Simulation summary

r2SCAN gives orthorhombic Sr3Rh2Sn7 (Cmmm, No. 65) a spectral width of the indefinite-permittivity range of 0.00 eV and an average interband contribution to Im(ε) in the 800–2500 nm range of 37.